compound & symmetry & functional & cell volume (hexagonal axes) [Å³] & number of formula units Z & volume per atom [Å³] \\
\hline
Ta4Nb2Hg2C3 & R-3m, No. 166 & r2SCAN & 500.6 & 3 & 15.17 \\